Simulation summary

| formula | space group | method | result |
|---|---|---|---|
| C6H12N2S4 | No. 2 | r²SCAN+D3(BJ) | unit cell volume 247.9 Å³; number of formula units Z 1 |
| CsCl-type LiAu | Pm-3m | SevenNet-l3i5 (machine-learned potential) | volume of the conventional unit cell 30.89 Å³; number of formula units Z 1; volume per atom 15.44 Å³ |
| Rb2ThPbS4 | No. 10 | r²SCAN+SOC | conventional cell volume (Z = 1) 242.5 Å³ |
| WMoB2 | No. 38 | DFT-PBE | volume of the unit cell 83.52 Å³; number of formula units Z 2 |